Calculated properties

Crystal	Space group	Theory	Net spin moment (with spin-orbit coupling) [μB per formula unit]
Y5AuSb2	Pnma	r²SCAN+rVV10	1.03
orthorhombic U3K4O10	#65	r²SCAN+U	0.94
tetragonal Rh2Sr5Sb	#140	r2SCAN meta-GGA	0.63
Y8Ge5Te	I-4	r2SCAN meta-GGA	1.97
Ni3Pt7Cu2	Fmmm	r2SCAN meta-GGA	4.12